## PrPt4In [F-43m]
r²SCAN results
remark: 4f levels left out
hull distance: 0.0 meV per atom
density of states at the Fermi level: 0.53 per eV per atom
unrenormalized Sommerfeld coefficient γ0: 7.44 mJ/(mol K²)
density ρ: 15.23 g cm⁻³
formation energy with SOC: -0.832 eV atom⁻¹

## RuPt3 [#221]
PBEsol+DMFT results
electronic heat capacity coefficient: 16.904 mJ/(mol K²)

## NiPt5Ga2 [Pbam]
r²SCAN results
hull distance: 12 meV per atom
E_coh per atom: 5.30 eV atom⁻¹
density of states at the Fermi level: 0.45 per eV per atom
unrenormalized Sommerfeld coefficient γ0: 8.48 mJ/(mol K²)
density ρ: 16.92 g cm⁻³
formation energy with SOC: -0.436 eV atom⁻¹

## Ag2BeSiSe4 [#82]
r²SCAN results
heat capacity at 50 K and constant volume: 71.2 J/(mol K)
heat capacity at 100 K and constant volume: 120.8 J/(mol K)
heat capacity at 200 K and constant volume: 163.2 J/(mol K)
heat capacity at 298 K and constant volume: 180.0 J/(mol K)
heat capacity at 600 K and constant volume: 194.4 J/(mol K)
heat capacity at 1000 K and constant volume: 197.6 J/(mol K)

## LaRh3 [#194]
r²SCAN results
hull distance: 0.0 meV per atom
E_coh per atom: 5.62 eV atom⁻¹
density of states at the Fermi level: 0.86 per eV per atom
unrenormalized Sommerfeld coefficient γ0: 8.12 mJ/(mol K²)
density ρ: 10.29 g cm⁻³

## HfTi2Nb [#123]
r²SCAN results
hull distance: 49 meV per atom
E_coh per atom: 5.50 eV atom⁻¹
density of states at the Fermi level: 0.91 per eV per atom
unrenormalized Sommerfeld coefficient γ0: 8.60 mJ/(mol K²)
density ρ: 8.02 g cm⁻³
formation energy with SOC: 0.032 eV atom⁻¹

## yttrium oxyfluoride (YOF) [#14]
r²SCAN results
S_vib(50 K): 3.3 J/(mol K)
S_vib(100 K): 15.0 J/(mol K)
S_vib(200 K): 42.0 J/(mol K)
S_vib(298 K): 64.8 J/(mol K)
S_vib(600 K): 111.9 J/(mol K)
S_vib(1000 K): 148.8 J/(mol K)

## YSc8 [I4/mmm]
r²SCAN results
hull distance: 85 meV per atom
E_coh per atom: 3.95 eV atom⁻¹
density of states at the Fermi level: 0.96 per eV per atom
unrenormalized Sommerfeld coefficient γ0: 20.34 mJ/(mol K²)
density ρ: 3.13 g cm⁻³

## Hf4NiGa [#124]
r2SCAN+DMFT at 600 K with a fixed double counting results
magnetic-ion share of the DMFT DOS at the gap edge where that share is smaller (0 if gapless or if a wide band sets the gap): 0.00 %
electronic heat capacity coefficient by DMFT: 14.28 mJ/(mol K²)

## Ba2SeTe [#166]
PBEsol results
lowest q = 0 optical phonon frequency ν_opt (minus sign if imaginary): 72.65 cm^-1
mean linear thermal expansivity at 300 K: 14.23 10⁻⁶/K
mean Gruneisen parameter ⟨γ⟩ (300 K): 1.437
heat capacity Cp at 300 K: 100.00 J/(mol K)
entropy at 298.15 K: 191.84 J/(mol K)

## WMo2TaO8 [#10]
PBEsol+DMFT results
electronic heat capacity coefficient: 22.54 mJ/(mol K²)

## Co4AgGa5 [P4/mmm]
r²SCAN results
hull distance: 57 meV per atom
E_coh per atom: 3.71 eV atom⁻¹
density of states at the Fermi level: 0.29 per eV per atom
unrenormalized Sommerfeld coefficient γ0: 6.8 mJ/(mol K²)
density ρ: 9.08 g cm⁻³

## Y2Rh5Sb3 [#36]
r²SCAN results
hull distance: 82 meV per atom
E_coh per atom: 5.05 eV atom⁻¹
density of states at the Fermi level: 0.62 per eV per atom
unrenormalized Sommerfeld coefficient γ0: 14.5 mJ/(mol K²)
density ρ: 9.17 g cm⁻³
formation energy with SOC: -0.732 eV atom⁻¹

## TiGeSb [P4/nmm]
PBEsol+DMFT at 600 K with a fixed double counting results
magnetic-ion share of the DMFT DOS at the gap edge where that share is smaller (0 if gapless or if a wide band sets the gap): 0.00 %
electronic heat capacity coefficient by DMFT: 3.48 mJ/(mol K²)

## Y3GaSi [#65]
r²SCAN results
hull distance: 31 meV per atom
E_coh per atom: 4.68 eV atom⁻¹
density of states at the Fermi level: 0.38 per eV per atom
unrenormalized Sommerfeld coefficient γ0: 4.55 mJ/(mol K²)
density ρ: 4.92 g cm⁻³

## NbCo2B4 [#71]
r²SCAN results
hull distance: 10 meV per atom
E_coh per atom: 6.29 eV atom⁻¹
density of states at the Fermi level: 0.24 per eV per atom
unrenormalized Sommerfeld coefficient γ0: 3.99 mJ/(mol K²)
density ρ: 7.19 g cm⁻³

## Co5Al [Cmmm]
r²SCAN results
hull distance: 32 meV per atom
E_coh per atom: 4.68 eV atom⁻¹
density of states at the Fermi level: 0.78 per eV per atom
unrenormalized Sommerfeld coefficient γ0: 11.04 mJ/(mol K²)
density ρ: 7.90 g cm⁻³

## SrCuGe [#187]
r²SCAN results
hull distance: 21 meV per atom
E_coh per atom: 3.65 eV atom⁻¹
density of states at the Fermi level: 0.59 per eV per atom
unrenormalized Sommerfeld coefficient γ0: 4.14 mJ/(mol K²)
density ρ: 5.31 g cm⁻³

## La8CoRhIr2 [P2/m]
r²SCAN results
hull distance: 46 meV per atom
E_coh per atom: 5.13 eV atom⁻¹
density of states at the Fermi level: 0.72 per eV per atom
unrenormalized Sommerfeld coefficient γ0: 20.4 mJ/(mol K²)
density ρ: 6.98 g cm⁻³
formation energy with SOC: -0.464 eV atom⁻¹

## RhPd4Ni4 [I4/mmm], (110) surface, 5.6 Å film
PBEsol+DMFT results
electronic heat capacity coefficient: 104.49 mJ/(mol K²)

## Zr2VGaN [Cmc21]
PBEsol+DMFT results
electronic heat capacity coefficient: 9.680 mJ/(mol K²)

## CuBiO3 (100) [#62], 6.6 Å thin film
PBEsol+DMFT results
electronic heat capacity coefficient: 12.185 mJ/(mol K²)

## DyTi2In4 [#139]
PBEsol+DMFT results
electronic heat capacity coefficient: 13.643 mJ/(mol K²)

## Fe3Ir, (100) film, ~8 Å thick ({0001} of the parent hexagonal lattice)
PBEsol+DMFT results
electronic heat capacity coefficient: 50.36 mJ/(mol K²)

## RuWP2 [#194]
PBEsol+DMFT results
electronic heat capacity coefficient: 5.628 mJ/(mol K²)

## Be3Sb2P4 [#12]
PET-MAD, harmonic, on a structure that the potential relaxed and DFT didn't results
ω_upper/ω_lower of the lowest phonon gap (MLIP, 1 if none): 1
zero-point vibrational energy (ZPVE) from a machine-learning interatomic potential: 58.3 meV per atom
harmonic lattice entropy at 298 K from ML force field phonons: 207.0 J/(mol K)

## wurtzite cadmium telluride (CdTe) [#186]
r2SCAN+rVV10, harmonic results
r2SCAN ratio of the top to the bottom of the first phonon gap (1 if gapless): 1
E_ZPE (r2SCAN): 18.7 meV per atom
vibrational contribution to the entropy at 298 K using the r²SCAN functional: 95.4 J/(mol K)
experiment: CdTe (F-43m): standard entropy = 100.4 J/(mol K) (298 K)

## amorphous Mo–W alloy (51 at.% Mo and 49 at.% W)
r²SCAN results
remark: a learned potential made the glass; some cells are partly ordered
vibrational entropy at 300 K: 4.28 k_B per atom
E_ZPE: 28.4 meV per atom

## CoNiAgCu [Pmm2]
PBEsol+DMFT results
electronic heat capacity coefficient: 98.72 mJ/(mol K²)

## Ca3Pd6Sn5 [#59]
r²SCAN results
hull distance: 9 meV per atom
E_coh per atom: 4.09 eV atom⁻¹
density of states at the Fermi level: 0.43 per eV per atom
unrenormalized Sommerfeld coefficient γ0: 14.3 mJ/(mol K²)
density ρ: 7.65 g cm⁻³
formation energy with SOC: -0.721 eV atom⁻¹

## amorphous Hf39Zr36La25 oxide
r2SCAN+rVV10 results
remark: a learned potential made the glass
vibrational entropy at 300 K: 2.54 k_B per atom
E_ZPE: 63.5 meV per atom

## La2Ir3GaGe4 [#115]
r²SCAN results
hull distance: 79 meV per atom
E_coh per atom: 5.52 eV atom⁻¹
density of states at the Fermi level: 0.57 per eV per atom
unrenormalized Sommerfeld coefficient γ0: 13.4 mJ/(mol K²)
density ρ: 10.54 g cm⁻³
formation energy with SOC: -0.747 eV atom⁻¹